{"compound": "TiRuP", "space_group": "#189", "method": "r²SCAN", "vibrational entropy S_vib at T = 50 K [J/(mol K)]": 5.1, "vibrational entropy S_vib at T = 100 K [J/(mol K)]": 21.0, "vibrational entropy S_vib at T = 200 K [J/(mol K)]": 53.7, "vibrational entropy S_vib at T = 298 K [J/(mol K)]": 78.9, "vibrational entropy S_vib at T = 600 K [J/(mol K)]": 127.8, "vibrational entropy S_vib at T = 1000 K [J/(mol K)]": 165.3}
{"compound": "SmB3O6", "space_group": "C2/c", "method": "r²SCAN", "vibrational entropy S_vib at T = 50 K [J/(mol K)]": 7, "vibrational entropy S_vib at T = 100 K [J/(mol K)]": 31, "vibrational entropy S_vib at T = 200 K [J/(mol K)]": 85, "vibrational entropy S_vib at T = 298 K [J/(mol K)]": 134, "vibrational entropy S_vib at T = 600 K [J/(mol K)]": 255, "vibrational entropy S_vib at T = 1000 K [J/(mol K)]": 366}
{"compound": "LaNi", "space_group": "#63", "method": "r²SCAN", "vibrational entropy S_vib at T = 50 K [J/(mol K)]": 19.0, "vibrational entropy S_vib at T = 100 K [J/(mol K)]": 44.8, "vibrational entropy S_vib at T = 200 K [J/(mol K)]": 76.8, "vibrational entropy S_vib at T = 298 K [J/(mol K)]": 96.2, "vibrational entropy S_vib at T = 600 K [J/(mol K)]": 130.8, "vibrational entropy S_vib at T = 1000 K [J/(mol K)]": 156.2}
{"compound": "PdV2O6", "space_group": "#15", "method": "r²SCAN", "vibrational entropy S_vib at T = 50 K [J/(mol K)]": 17.1, "vibrational entropy S_vib at T = 100 K [J/(mol K)]": 52.2, "vibrational entropy S_vib at T = 200 K [J/(mol K)]": 123.3, "vibrational entropy S_vib at T = 298 K [J/(mol K)]": 182.7, "vibrational entropy S_vib at T = 600 K [J/(mol K)]": 311.4, "vibrational entropy S_vib at T = 1000 K [J/(mol K)]": 419.4}
{"compound": "SrMg14VO16", "space_group": "#47", "method": "r2SCAN+U", "vibrational entropy S_vib at T = 50 K [J/(mol K)]": 10, "vibrational entropy S_vib at T = 100 K [J/(mol K)]": 74, "vibrational entropy S_vib at T = 200 K [J/(mol K)]": 298, "vibrational entropy S_vib at T = 298 K [J/(mol K)]": 515, "vibrational entropy S_vib at T = 600 K [J/(mol K)]": 998, "vibrational entropy S_vib at T = 1000 K [J/(mol K)]": 1389}
{"compound": "PdTi2S6", "space_group": "#2", "method": "r2SCAN+rVV10", "vibrational entropy S_vib at T = 50 K [J/(mol K)]": 19.8, "vibrational entropy S_vib at T = 100 K [J/(mol K)]": 63.9, "vibrational entropy S_vib at T = 200 K [J/(mol K)]": 157.5, "vibrational entropy S_vib at T = 298 K [J/(mol K)]": 231.3, "vibrational entropy S_vib at T = 600 K [J/(mol K)]": 377.1, "vibrational entropy S_vib at T = 1000 K [J/(mol K)]": 489.6}
{"compound": "Ba3Sr3As4P2", "space_group": "#189", "method": "r2SCAN+rVV10", "vibrational entropy S_vib at T = 50 K [J/(mol K)]": 68, "vibrational entropy S_vib at T = 100 K [J/(mol K)]": 192, "vibrational entropy S_vib at T = 200 K [J/(mol K)]": 368, "vibrational entropy S_vib at T = 298 K [J/(mol K)]": 481, "vibrational entropy S_vib at T = 600 K [J/(mol K)]": 686, "vibrational entropy S_vib at T = 1000 K [J/(mol K)]": 838}
{"compound": "D019 Fe3Sn", "space_group": "#194", "method": "r²SCAN", "vibrational entropy S_vib at T = 50 K [J/(mol K)]": 12.0, "vibrational entropy S_vib at T = 100 K [J/(mol K)]": 42.4, "vibrational entropy S_vib at T = 200 K [J/(mol K)]": 95.6, "vibrational entropy S_vib at T = 298 K [J/(mol K)]": 132.0, "vibrational entropy S_vib at T = 600 K [J/(mol K)]": 199.2, "vibrational entropy S_vib at T = 1000 K [J/(mol K)]": 249.6}
{"compound": "CuMgRhF6", "space_group": "#102", "method": "r²SCAN", "vibrational entropy S_vib at T = 50 K [J/(mol K)]": 15.3, "vibrational entropy S_vib at T = 100 K [J/(mol K)]": 56.7, "vibrational entropy S_vib at T = 200 K [J/(mol K)]": 144.9, "vibrational entropy S_vib at T = 298 K [J/(mol K)]": 216.0, "vibrational entropy S_vib at T = 600 K [J/(mol K)]": 359.1, "vibrational entropy S_vib at T = 1000 K [J/(mol K)]": 471.6}
{"compound": "C4H7ClN2Na2O4S", "space_group": "Imma", "method": "r2SCAN+rVV10", "vibrational entropy S_vib at T = 50 K [J/(mol K)]": 32, "vibrational entropy S_vib at T = 100 K [J/(mol K)]": 97, "vibrational entropy S_vib at T = 200 K [J/(mol K)]": 216, "vibrational entropy S_vib at T = 298 K [J/(mol K)]": 313, "vibrational entropy S_vib at T = 600 K [J/(mol K)]": 540, "vibrational entropy S_vib at T = 1000 K [J/(mol K)]": 746}
{"compound": "scandium(III) telluride (Sc2Te3)", "space_group": "#163", "method": "r2SCAN+rVV10", "vibrational entropy S_vib at T = 50 K [J/(mol K)]": 27.5, "vibrational entropy S_vib at T = 100 K [J/(mol K)]": 76.5, "vibrational entropy S_vib at T = 200 K [J/(mol K)]": 148.5, "vibrational entropy S_vib at T = 298 K [J/(mol K)]": 195.5, "vibrational entropy S_vib at T = 600 K [J/(mol K)]": 280.5, "vibrational entropy S_vib at T = 1000 K [J/(mol K)]": 344.0}
{"compound": "EuCuTeO6", "space_group": "P-31c", "method": "r²SCAN", "vibrational entropy S_vib at T = 50 K [J/(mol K)]": 11.7, "vibrational entropy S_vib at T = 100 K [J/(mol K)]": 43.2, "vibrational entropy S_vib at T = 200 K [J/(mol K)]": 111.6, "vibrational entropy S_vib at T = 298 K [J/(mol K)]": 171.9, "vibrational entropy S_vib at T = 600 K [J/(mol K)]": 306.0, "vibrational entropy S_vib at T = 1000 K [J/(mol K)]": 414.9}